compound; symmetry; case; theory; result
CuCrHfS4; Cm; at 300 K; r²SCAN; "lattice thermal conductivity (a) 2.7 W/(m K); lattice thermal conductivity (b) 5.8 W/(m K); lattice thermal conductivity (c) 4.2 W/(m K)"
CrCoO₄; #63; -; r²SCAN+U and HSE06; highest polar longitudinal frequency 1017 cm-1
Ga₃IrCa₃Ge₂; #189; -; r²SCAN; resistivity times mean free path along worst axis 20.2 ×10⁻¹⁶ Ω m²
orthorhombic Ca₂Si; #62; -; r²SCAN; "gap slope with pressure -59.3 meV/GPa; calculated gap slope with log volume 2.26 eV; calculated least direct gap slope with log volume 2.26 eV; hydrostatic bulk modulus 38.2 GPa"